First-principles data

According to the learned potential PET-OMATPES, at its own relaxed structure and not DFT's, tetragonal CoSi$_3$Ti$_4$ (space group I4/mcm) has an equilibrium volume predicted by a machine-learned interatomic potential of 14.07 A^3/atom, a MLIP formation energy (MLIP-relaxed structures) of -0.734 eV atom⁻¹ and a formation energy with respect to competing phases, with relaxations and energies from the same ML interatomic potential of 61 meV per atom.

According to r2SCAN+rVV10, rhombohedral HfHgS$_2$ (space group R-3m) has a volume of 24.4 A^3/atom.

According to GGA-PBEsol, orthorhombic NbPd$_2$ (space group Immm) has a transverse acoustic velocity v$_T$ in polycrystalline form of 2.821 km s⁻¹ and a Θ$_D$ (elastic) of 379.7 K.

At the r²SCAN level, palladium shows a N(E) within ~0.2 eV of E$_F$ of 2.058 states/eV per atom, an average electron speed at the Fermi level of 2.924 10⁵ m/s, a direction-averaged Drude plasma frequency of 7.294 eV and a direction-averaged resistivity scaling figure of merit (ρ$_{0λ}$) of 4.486 10⁻¹⁶ Ω m². Experimentally, it has a plasma energy of 5.67 eV (from infrared Drude fit, optical).